Computed values

compound & symmetry & system & functional & lowest static mode wavenumber in the superlattice at 300 K from SCPH using an r2SCAN-corrected machine-learned force field [cm^-1] & SCPH static frequency of the lowest cell-doubling phonon at 300 K with an r2SCAN-corrected MLIP [cm^-1] & static frequency of the lowest Γ-point optical phonon at 300 K from SCPH with an r2SCAN-corrected potential [cm^-1] & lowest optical phonon frequency at q = 0 in the static limit, if the mode is polar, at 300 K from SCPH with a machine-learned potential corrected to r2SCAN [cm^-1] & anharmonicity measure σ at 300 K from SCPH with an r2SCAN+rVV10-corrected potential & SCPH atomic volume at 300 K using an r2SCAN-corrected potential [A^3/atom] \\
\hline
Ir1 Li1 Se2 & P-3m1 & temperature: 300 & self-consistent phonons (a learned potential corrected by r2SCAN+rVV10, on DFT's structure as the potential relaxed it when warm) & 36 & 36 & 184 & 184 & 0.19 & 18.11 \\